Calculated properties

| Compound | System | Functional | Remark | Result |
|---|---|---|---|---|
| substitutional Sn on the Si site at the TiSi(001)/Si(111) interface | 1.95×10¹⁴ atoms/cm² | r2SCAN meta-GGA | the contact is strongly strained; an idealized interface; this method failed its lab check | E_seg (from bulk Si) -0.48 eV; energy of segregation to the interface from within TiSi -1.06 eV; impurity energy in bulk TiSi relative to bulk silicon 0.59 eV |
| substitutional Ge on the Si site at the C54-TiSi2(311)/Si(111) interface | 1.3×10¹⁴ atoms/cm² | HSE06 hybrid DFT | the contact is strongly strained; an idealized interface; the same calculation in r2SCAN failed its lab check | E_seg (from bulk Si) -0.07 eV; difference in dopant formation energy, interface minus bulk C54-TiSi2 -0.24 eV; difference in impurity formation energy, bulk C54-TiSi2 minus bulk Si 0.16 eV |
| substitutional B on the Si site at the TaSi2(10-10)/Si(001) interface | 1.12×10¹⁴ atoms/cm² | r2SCAN meta-GGA | a nearly equal site gives another shift; the contact is strongly strained; the reference site may not be converged; an idealized interface; this method failed its lab check | E_seg (from bulk Si) -0.66 eV; energy of segregation to the interface from within TaSi2 -0.71 eV; impurity energy in bulk TaSi2 relative to bulk silicon 0.06 eV |
| Sn substituting for Al or Ga at the AlN/GaN(0001) interface | 2.85×10¹⁴ atoms/cm² | HSE06 hybrid DFT | - | energy of segregation to the interface from within GaN 0.12 eV; energy of segregation to the interface from within AlN -0.28 eV; partitioning energy (bulk AlN minus bulk GaN) 0.40 eV |
| Bi in place of Ge or Si at the interface of Si on Si0.75Ge0.25(001) | 1.66×10¹⁴ per cm² | HSE06 hybrid DFT | the alloy is an ordered stand-in | energy of segregation to the interface from within Si0.75Ge0.25 0.00 eV; E_seg (from bulk Si) -0.03 eV; partition energy ΔE (in Si − in Si0.75Ge0.25) 0.02 eV |
| P in place of Si at the interface of PdSi(001) on Si(111) | 1.3×10¹⁴ per cm² | HSE06 hybrid DFT | a nearly equal site gives another shift; the reference site may not be converged; an idealized interface; the same calculation in r2SCAN failed its lab check | E_seg (from bulk Si) -0.71 eV; energy of segregation to the interface from within PdSi -0.98 eV; impurity energy in bulk PdSi relative to bulk silicon 0.27 eV |
| NiSi2(001) film on Si(001) substrate, Ir on the Ni site at the interface | 1.69×10¹⁴ atoms/cm² | r2SCAN meta-GGA | an idealized interface; this method failed its lab check | energy of segregation to the interface from within NiSi2 0.15 eV; n-type SBH modulation by the interfacial dopant, relative to the undoped contact 0.02 eV |
| oxygen interstitial at the PtSi(110)/Si0.5Ge0.5(111) interface | 1.25×10¹⁴ atoms/cm² | HSE06 hybrid DFT | another sort of site lies lower; an idealized interface; the same calculation in r2SCAN failed its lab check | energy of segregation to the interface from within Si0.5Ge0.5 -0.99 eV; energy of segregation to the interface from within PtSi -3.34 eV; partitioning energy (bulk PtSi minus bulk Si0.5Ge0.5) 2.35 eV |
| Sc substituting for Ti at the interface between Ti3SiC2(0001) and 4H-SiC(0001) | 3.05×10¹⁴ atoms/cm² | r2SCAN meta-GGA | an idealized interface; this method failed its lab check on Si and Ge | energy of segregation to the interface from within Ti3SiC2 0.11 eV; n-type SBH modulation by the interfacial dopant, relative to the undoped contact 0.14 eV |
| F as an interstitial at the interface of NiSi2(001) on Si(001) | 1.69×10¹⁴ per cm² | HSE06 hybrid DFT | another sort of site lies lower; an idealized interface; the same calculation in r2SCAN failed its lab check | E_seg (from bulk Si) -1.12 eV; energy of segregation to the interface from within NiSi2 -2.26 eV; impurity energy in bulk NiSi2 relative to bulk silicon 1.14 eV; n-type SBH modulation by the interfacial dopant, relative to the undoped contact 0.22 eV |
| Ga_Si substitutional defect at the interface between Al(001) and Si(001) | 1.69×10¹⁴ atoms/cm² | HSE06 hybrid DFT | another sort of site lies lower; the contact is strongly strained; an idealized interface; the same calculation in r2SCAN failed its lab check | E_seg (from bulk Si) -0.88 eV |
| S substituting for As or P at the In0.5Ga0.5As/InP(001) interface | 1.43×10¹⁴ atoms/cm² | HSE06 hybrid DFT | - | energy of segregation to the interface from within InP -0.04 eV; energy of segregation to the interface from within In0.5Ga0.5As -0.06 eV; partitioning energy (bulk In0.5Ga0.5As minus bulk InP) 0.01 eV |
| interstitial H at the interface of Al(001) with As-terminated GaAs(001) | 1.56×10¹⁴ atoms/cm² | r2SCAN meta-GGA | an idealized interface; this method failed its lab check on Si and Ge | energy of segregation to the interface from within GaAs -1.80 eV; E_seg (from bulk Al) -0.68 eV; partition energy ΔE (in Al − in GaAs) -1.12 eV; n-type SBH modulation by the interfacial dopant, relative to the undoped contact 0.02 eV |
| In in place of Si at the interface of SiO2 on Si(001), rough model | 1.69×10¹⁴ per cm² | HSE06 hybrid DFT | an idealized interface; this method failed its lab check | E_seg (from bulk Si) -0.48 eV |
| Bi in place of Sb at the interface of InAs on GaSb(001) | 1.33×10¹⁴ per cm² | HSE06 hybrid DFT | - | energy of segregation to the interface from within GaSb 0.00 eV; band offset shift (InAs − GaSb) 0.00 eV |